| Crystal | Symmetry | System | Functional | Calculated band gap [eV] | observed |
|---|---|---|---|---|---|
| Am6WO12 | R-3 | - | hybrid DFT (HSE06) | 2.16 | - |
| monoclinic HgPb₂I₄ | C2/m | - | rev-vdW-DF2 | 1.83 | - |
| rhombohedral Rh₂CuSn₄ | R3̄m | - | DFT (r2SCAN) | 0.00 | - |
| monoclinic OsC₃O₃I₂ | C2/m | - | hybrid DFT (HSE06) | 2.96 | - |
| rhombohedral NaCa₃(CO₃)₄ | R32 | - | hybrid DFT (HSE06) | 0.00 | - |
| monoclinic NiPtTe₄ | P2/m | - | r2SCAN+rVV10 | 0.00 | - |
| rhombohedral Ba₂BiSbO₆ | R3̄ | ε_biax = +1% in the (0001) plane | GLLB-SC | 3.40 | - |
| orthorhombic Hg₄ZnSe₄Te | Imm2 | ε_biax = +2% in the (001) plane, all other strains zero | DFT (r2SCAN) | 0.00 | - |
| BeSnSb2 | I-42d | - | hybrid DFT (HSE06) | 0.60 | - |
| tetragonal ZrSiPo | P4/nmm | - | hybrid DFT (HSE06) | 0.00 | - |
| MnP-type nickel monosilicide | Pnma | - | hybrid DFT (HSE06) | 0.00 | band gap = 0 eV (metallic, no gap) |
| monoclinic Cs₂YAcS₄ | P2/m | - | r2SCAN+rVV10 | 2.63 | - |